DFT results

When Pt<sub>3</sub>Si<sub>2</sub> [R-3m, rhombohedral] (cell parameters taken from Co<sub>3</sub>Si<sub>2</sub>) is calculated with PBEsol, the lowest optical phonon at the zone centre (negative if imaginary) is -158.0 cm⁻¹. When MgCd<sub>3</sub>Zn<sub>2</sub>Se<sub>6</sub> [P3m1, trigonal] (biaxial ε<sub>∥</sub> = +2.4%, (11-20) plane) is calculated with HSE06, the calculated band gap is 1.57 eV. We ran r²SCAN+rVV10 on I4/mcm Mo5Si3(100) on Pm-3m BaZrO3(100) and found that its shortest distance across is 2.03 Å and its interface dipole is 1.23 eV. When SrCuSn<sub>2</sub>Ge [I4mm, tetragonal] is calculated with PET-OMat-S (machine-learned potential), the elastic constant C44 is 16.90 GPa, the Poisson's ratio (Hill average) is 0.372, the longitudinal speed of sound in a polycrystal is 3.355 km/s, the transverse speed of sound in a polycrystal is 1.514 km/s and the elastic Debye temperature is 174.9 K.